Simulation summary

r²SCAN+rVV10 predicts that CaPtGe2 [R-3m, rhombohedral] has a ΔHf of -0.71 eV per atom.

r2SCAN gives GaZrSbO6 [P4_2nm, tetragonal] a ΔHf of -2.40 eV per atom.

r2SCAN predicts that Pb3CdSSe3 [Cm, monoclinic] has a ΔHf of -0.67 eV per atom.

HSE06+D3 gives Be2PoTe [P-4m2] a ΔHf of -0.27 eV per atom.

r2SCAN gives perovskite-type CeRh3B a ΔHf of -0.80 eV per atom.

r²SCAN+SOC predicts that Hg7S2Se2Te3 [C2/m, monoclinic] (remark: doubtful: it includes the strain energy of another functional's geometry) has a ΔHf of -0.09 eV per atom.

r2SCAN gives KCuMnS3 [P2_1/m, monoclinic] a ΔHf of -0.88 eV per atom.

SevenNet-l3i5 (machine-learned potential) predicts that MgZnGeSiP4 [I-4, tetragonal] has a ΔHf of -0.32 eV per atom.